Computed values

crystal & symmetry & case & observed & functional & remark & result \\
\hline
LuInPbCl6 & P312 & - & - & HSE06+BSE & doubtful & binding energy E_b of the lowest-energy direct exciton 0.857 eV; lowest optically allowed excitonic transition energy 3.844 eV; index of refraction at 589 nm (excitons included) 2.091 \\
tetragonal MnMg7O8 & P4/mmm & -1% uniaxial strain parallel to [110] & - & HSE06+BSE & - & binding energy E_b of the lowest-energy direct exciton 0.853 eV; spectral reflectance at 589 nm 7.734 %; 589 nm refractive index 1.770 \\
cubic AlYF6 & Fm-3m & - & - & HSE06+BSE & - & binding energy E_b of the lowest-energy direct exciton 2.297 eV; lowest optically allowed excitonic transition energy 8.085 eV; index of refraction at 589 nm (excitons included) 1.452 \\
tetragonal Ca3BeO4 & I-42m & - & - & HSE06+BSE & - & binding energy E_b of the lowest-energy direct exciton 0.624 eV; index of refraction at 589 nm (excitons included) 1.919 \\
tetragonal BeO (beryllia) & P42/mnm & -2% isotropic strain within the (110) plane & unstrained BeO (hexagonal, P63mc): refractive index 1.719 (293 K); unstrained BeO (wurtzite, P63mc): exciton binding energy 175 meV & G0W0+BSE & - & binding energy E_b of the lowest-energy direct exciton 0.721 eV; index of refraction at 589 nm (excitons included) 1.704 \\
trigonal Cs2ZrCl6 (cesium hexachlorozirconate) & P-3m1 & - & - & HSE06+BSE & - & binding energy E_b of the lowest-energy direct exciton 2.016 eV; lowest optically allowed excitonic transition energy 3.588 eV; index of refraction at 589 nm (excitons included) 1.887 \\
cubic Li4HF3 & Pm-3m & +1.5% uniaxial strain parallel to [111] & - & HSE06+BSE & - & binding energy E_b of the lowest-energy direct exciton 1.663 eV; lowest optically allowed excitonic transition energy 6.889 eV; index of refraction at 589 nm (excitons included) 1.597 \\
tetragonal CSe2 (carbon diselenide) & P42/mnm & - & - & HSE06+BSE & - & binding energy E_b of the lowest-energy direct exciton 2.143 eV \\
H8N2ClF & F-43m & - & - & HSE06+BSE & - & binding energy E_b of the lowest-energy direct exciton 1.052 eV; lowest optically allowed excitonic transition energy 6.040 eV; index of refraction at 589 nm (excitons included) 1.684 \\
monoclinic Sr3WO6 (tristrontium tungstate) & C2/m & - & - & HSE06+BSE & - & binding energy E_b of the lowest-energy direct exciton 1.160 eV; lowest optically allowed excitonic transition energy 4.026 eV; index of refraction at 589 nm (excitons included) 2.141 \\
monoclinic SiO2 (silicon dioxide) & C2 & -1.6% isotropic strain within the (010) plane & unstrained SiO2 (quartz, P3121): refractive index 1.552 (single crystal, at 515 nm); unstrained SiO2 (α-quartz, P3121): exciton binding energy 0.6 eV (single crystal, approximate, absorption edge minus first exciton peak) & G0W0+BSE & - & binding energy E_b of the lowest-energy direct exciton 1.319 eV; index of refraction at 589 nm (excitons included) 1.476 \\
cubic ordered Mg2Sn0.5Si0.5O4 & F-43m & - & - & HSE06+BSE & - & binding energy E_b of the lowest-energy direct exciton 0.655 eV; lowest optically allowed excitonic transition energy 4.395 eV; index of refraction at 589 nm (excitons included) 1.805 \\
tetragonal CHN & I4mm & at 1 GPa & - & HSE06+BSE & - & binding energy E_b of the lowest-energy direct exciton 4.111 eV; lowest optically allowed excitonic transition energy 5.327 eV; index of refraction at 589 nm (excitons included) 1.662 \\
rhombohedral VTlF6 & R-3m & constrained to the TlTaF6 lattice & - & G0W0+BSE & - & binding energy E_b of the lowest-energy direct exciton 3.714 eV; lowest optically allowed excitonic transition energy 4.486 eV; index of refraction at 589 nm (excitons included) 1.608 \\
tetragonal ordered Sn0.5Si0.5O2 & I-4 & - & - & HSE06+BSE & - & binding energy E_b of the lowest-energy direct exciton 1.671 eV; lowest optically allowed excitonic transition energy 4.032 eV; index of refraction at 589 nm (excitons included) 1.643 \\
K2TlCl3 & Immm & +1% biaxial strain in the (100) plane & - & HSE06+BSE & doubtful: the k-points may have missed a band edge, or a crossing of bands & binding energy E_b of the lowest-energy direct exciton 1.232 eV; lowest optically allowed excitonic transition energy 3.708 eV; index of refraction at 589 nm (excitons included) 1.989 \\